Calculated properties

Task: estimate the PET-MAD-S 1.6 (machine-learned potential) result for intermetallic SrMg2Au2Al2 [R-3m].
Answer: cell volume (hexagonal axes, 21 atoms) 465.4 Å³ and volume per atom 22.16 Å³

Q: What does r2SCAN meta-GGA give for magnesium zinc cobalt sulfide (MgZnCo4S8) [F-43m]?
A: The unit cell volume is 902.8 Å³, the number of formula units Z is 4 and the volume per atom is 16.12 Å³.

Q: What does PBE+D3(BJ) give for WMoSe2Te2 [P21/m]?
A: The volume of the unit cell is 270.5 Å³ and the number of formula units Z is 2.

Q: What does DFT (PBEsol) give for K3H3Br2ClI3 [P1] (remark: doubtful)?
A: The cell volume (Z = 1) is 441.8 Å³ and the volume per atom is 36.81 Å³.

Q: What does r2SCAN meta-GGA give for strontium aluminum zirconium oxide (SrAl2ZrO6) [I-42m]?
A: The cell volume (20 atoms) is 202.8 Å³ and the volume per atom is 10.14 Å³.

Q: What does r2SCAN meta-GGA give for Na2P3 [Fmmm]?
A: The volume of the conventional unit cell (Z = 8) is 880.0 Å³ and the volume per atom is 22.00 Å³.

Q: What does DFT-LDA give for rhombohedral LaAlO3 [R-3c]?
A: The unit cell volume (hexagonal axes, 30 atoms) is 316.6 Å³ and the volume per atom is 10.55 Å³.

Task: estimate the vdW-DF2 result for wurtzite-derived Zn2PN3.
Answer: unit-cell volume 272.6 Å³, number of formula units Z 4 and volume per atom 11.36 Å³

Q: What does r2SCAN meta-GGA give for aluminum tantalum oxide (AlTaO4) [Pnc2]?
A: The cell volume V is 121.2 Å³, the number of atoms in the cell is 12 and the volume per atom is 10.10 Å³.

Task: estimate the DFT-LDA result for Si-I.
Answer: unit cell volume (8 atoms) 158.6 Å³

Q: What does r²SCAN0 give for Cr2GeC MAX phase?
A: The unit cell volume (8 atoms) is 99.28 Å³.

Q: What does MACE-MPA-0 (machine-learned potential) give for intermetallic RuNi2Ga [P4/mmm]?
A: The cell volume V is 49.41 Å³, the number of atoms in the cell is 4 and the volume per atom is 12.35 Å³.